{"formula": "LuGa24Al7N32", "sg": "P1, no. 1", "xc": "r2SCANh", "unit cell volume [Å³]": 718.1, "number of formula units Z": 1}
{"formula": "TiCu3", "sg": "Fm-3m, no. 225", "xc": "PBEsol", "unit cell volume (Z = 4) [Å³]": 198.8}
{"formula": "Cd2Mg4S5Se", "sg": "R3m", "xc": "LDA+U", "unit cell volume (hexagonal axes, 36 atoms) [Å³]": 834.7}
{"formula": "Pb3Au2Zn2P4", "sg": "P-3m1, no. 164", "xc": "r2SCAN", "unit cell volume [Å³]": 239.7, "number of formula units Z": 1}
{"formula": "PtRu3Al4", "sg": "P4/mmm", "xc": "PET-OMat-S (machine-learned potential)", "unit cell volume (Z = 1) [Å³]": 110.2}
{"formula": "rubidium dibromoiodate (RbIBr2)", "sg": "R-3m, no. 166", "xc": "r2SCAN", "unit cell volume (hexagonal axes, Z = 3) [Å³]": 656.3}
{"formula": "Ti3NbC4", "sg": "Pm-3m, no. 221", "xc": "r2SCAN", "unit cell volume (8 atoms) [Å³]": 83.52}
{"formula": "strontium dioxide (SrO2)", "sg": "Pna2_1, no. 33", "xc": "PET-MAD-S 1.6 (machine-learned potential)", "unit cell volume (12 atoms) [Å³]": 177.2}
{"formula": "Cs2Cu2HgSeS2", "sg": "Pmma, no. 51", "xc": "r2SCAN+rVV10", "unit cell volume (16 atoms) [Å³]": 560.0, "volume per atom [Å³]": 35.00}
{"formula": "NbSi", "sg": "Pm-3m", "xc": "PBEsol", "unit cell volume [Å³]": 30.59, "number of formula units Z": 1}
{"formula": "Ta5Mo", "sg": "C2/m, no. 12", "xc": "HSE06", "unit cell volume [Å³]": 211.6, "number of formula units Z": 2}
{"formula": "Au4InBi", "sg": "Cmcm, no. 63", "xc": "r2SCAN", "unit cell volume [Å³]": 506.6, "number of formula units Z": 4}